First-principles data

DSH run on BiYNa₂Te₄ (P2/m), -1% biaxial strain in the (100) plane finished: computed E_gap = 2.1 eV
DFT (r2SCAN) run on Sn₃Pd₂IrMg₃ (P-62m) finished: tin electric field gradient (EFG) asymmetry parameter = 0.93
hybrid DFT (HSE06) run on Ta₇HoO₁₉ (P-6c2) (remark: 4f levels left out) finished: computed lowest direct bandgap = 4.84 eV, computed E_g (with SOC) = 4.64 eV
DFT (r2SCAN) run on Fe₂ZrSi₂ (I4/mmm), (101) surface, Si-terminated, with Fe beneath finished: electron work function = 4.5 eV
r2SCAN+rVV10 run on C₂₁H₂₅NO₆ (P1) finished: N 2p orbital occupancy per atom = 3.8, DOS-weighted average of E − E_VBM over occupied N 2p states = -4.77 eV
DFT (r2SCAN) run on Rh4Ga3Sn (I4/mmm) finished: Bader partial charge averaged over Rh sites = -0.66 e, Bader partial charge averaged over Ga sites = 0.62 e, Bader partial charge averaged over Sn sites = 0.76 e
PET-OMat-S (machine-learned potential) run on Mn2Ga3 (P-3m1), -3.6% biaxial strain in the (0001) plane finished: cell volume per atom = 15 Å^3/atom
r2SCAN+rVV10 with HSE06 band edges run on cubic KZnF₃ (110)/tetragonal BaSrTi₂O₆ (100) [perovskite (110)] heterostructure, coincidence cell 2 finished: valence band offset of the film with respect to the substrate = -1.78 eV, conduction band offset of the film with respect to the substrate = 1.30 eV
r2SCAN+rVV10 run on HgNa₂GeS₄ (I-4) finished: distance to the convex hull = 31 meV atom⁻¹, cohesive energy per atom = 3.20 eV atom⁻¹, density ρ = 3.80 g/cc, ΔH_f (incl. SOC) = -0.782 eV atom⁻¹
DFT (r2SCAN) run on Y₆Se₅S (C2/m) finished: ΔH_f = -2.1 eV atom⁻¹
r2SCAN+rVV10 run on Mg2HgS3 (Fdd2) finished: computed lowest direct bandgap = 2.19 eV
DFT (r2SCAN) run on Ni₂Ir₃ (C2/m) finished: mean distance d_avg of the 12 nearest atoms from the Ir site = 2.628 Å